Calculated properties

- As1 S1 Y2 [#166]: r²SCAN Y 4d orbital occupancy per atom 2.0, As 4s orbital occupancy per atom 1.5, mean energy of the filled arsenic 4s states measured from the Fermi level -11.46 eV, As 4p orbital occupancy per atom 3.9, mean energy of the filled arsenic 4p states measured from the Fermi level -3.32 eV, S 3p orbital occupancy per atom 4.7
- Ga1 Rh4 Sn3 Sr2 [#115]: r²SCAN Rh 4d orbital occupancy per atom 8.6, mean energy of the filled rhodium 4d states measured from the Fermi level -2.38 eV, Ga 4s orbital occupancy per atom 1.3, mean energy of the filled gallium 4s states measured from the Fermi level -6.43 eV, Ga 4p orbital occupancy per atom 2.1, mean energy of the filled gallium 4p states measured from the Fermi level -3.00 eV
- Ba2 Ca1 Sr8 [#12]: r²SCAN Ba 5p orbital occupancy per atom 6.0, mean energy of the filled barium 5p states measured from the Fermi level -14.61 eV
- Ga3 Mn2 Nb3 [#71]: r²SCAN Nb 4d orbital occupancy per atom 4.4, mean energy of the filled niobium 4d states measured from the Fermi level -2.37 eV, Mn 3d orbital occupancy per atom 5.6, mean energy of the filled manganese 3d states measured from the Fermi level -2.66 eV, Ga 4s orbital occupancy per atom 1.1, mean energy of the filled gallium 4s states measured from the Fermi level -7.33 eV
- O5 Ru2 [#12]: r²SCAN Ru 4d orbital occupancy per atom 5.6, occupied Ru 4d band centre relative to the VBM -4.45 eV, O 2p orbital occupancy per atom 4.7, occupied O 2p band centre relative to the VBM -4.16 eV
- C11H9ClO4 [#4]: r2SCAN+rVV10 C 2p orbital occupancy per atom 2.6, occupied C 2p band centre relative to the VBM -5.83 eV, H 1s orbital occupancy per atom 0.7, occupied H 1s band centre relative to the VBM -6.19 eV, O 2p orbital occupancy per atom 4.3, occupied O 2p band centre relative to the VBM -5.08 eV
- Rb3VO2S2 [Fmm2]: r2SCAN+rVV10 Rb 4p orbital occupancy per atom 6.0, occupied Rb 4p band centre relative to the VBM -10.05 eV, V 3d orbital occupancy per atom 3.3, occupied V 3d band centre relative to the VBM -2.97 eV, O 2p orbital occupancy per atom 4.8, occupied O 2p band centre relative to the VBM -2.75 eV
- Cs1 F1 N2 [#12]: r2SCAN+rVV10 Cs 5p orbital occupancy per atom 6.0, occupied Cs 5p band centre relative to the VBM -5.89 eV, N 2p orbital occupancy per atom 3.0, occupied N 2p band centre relative to the VBM -6.19 eV, F 2p orbital occupancy per atom 5.9, occupied F 2p band centre relative to the VBM -0.58 eV